Simulation summary

| Formula | Symmetry | Functional | Result |
|---|---|---|---|
| YAsTe | Pnma | r²SCAN | magnetic moment per formula unit 0.00 μB |
| hexagonal CoBaO3 | - | HSE06 | magnetic moment 1.0 μB per formula unit |
| Fe3As2O10H2 | P-1 | r2SCAN+U | total magnetic moment per formula unit 0.00 μB |
| CsKNp2O7 | P4/mmm | r2SCAN+U | total magnetic moment 0.00 μB per formula unit |